SnMn₂Cl₆ in #162 by r2SCAN+U+rVV10 shifted to the HSE06 gap -> refractive index at long wavelengths 1.99, electronic permittivity 3.97, refractive index at 589 nm 2.06, birefringence at long wavelengths 0.000, birefringence at 589 nm 0.003, Abbe number 18
Fe₂(SeO₃)₃·H₂O in #14 by r2SCAN+U shifted to the HSE06 gap -> refractive index at long wavelengths 1.91, electronic permittivity 3.64, refractive index at 589 nm 1.97, birefringence at long wavelengths 0.148, birefringence at 589 nm 0.166, Abbe number 17